We ran PBEsol on B2Ni3Pt2 (space group C2/m) and found that its unit cell volume is 144.7 Å³ and its number of formula units Z is 2. When CoPtSi2 (space group Pmn21) is calculated with MACE-MPA-0 (machine-learned potential), the unit cell volume (8 atoms) is 108.1 Å³.